* LaMg3Si2 [C2/m, #12]: r²SCAN unit cell volume (36 atoms) 788.8 Å³
* MoSi2-type HfPd2: MACE-MPA-0 (machine-learned potential) conventional cell volume 104.3 Å³, number of formula units Z 2
* ZnGeN2 [P3m1]: rSCAN volume of the unit cell (4 atoms) 46.12 Å³
* SiGe5N8 [I-4, #82]: PBE cell volume 315.7 Å³, number of formula units Z 2
* Mo3Al4B2 [Cmmm, #65]: r²SCAN unit-cell volume (Z = 2) 229.9 Å³
* Ru2AuAl3 [Cmmm, #65]: LDA conventional cell volume 162.8 Å³, number of atoms in the cell 12, volume per atom 13.57 Å³
* HfTaNbN3 [I4mm, #107]: PET-MAD-S 1.6 (machine-learned potential) volume of the unit cell (12 atoms) 133.5 Å³, volume per atom 11.12 Å³
* TaSiC2 [R3m, #160]: PBEsol conventional cell volume (hexagonal axes) 145.8 Å³, number of formula units Z 3
* Nb2WMo3 [Cmmm, #65]: r²SCAN cell volume V 392.6 Å³, number of formula units Z 4, volume per atom 16.36 Å³
* Sr4SbNBr2 [P21/m, #11]: PET-OMat-S (machine-learned potential) unit cell volume 516.3 Å³, number of atoms in the cell 16
* Heusler Ru2FeSn: LDA volume of the conventional unit cell (Z = 4) 225.5 Å³, volume per atom 14.10 Å³
* Li2InAlTe4 [I-4, #82]: HSE06 cell volume 504.8 Å³, number of formula units Z 2, volume per atom 31.55 Å³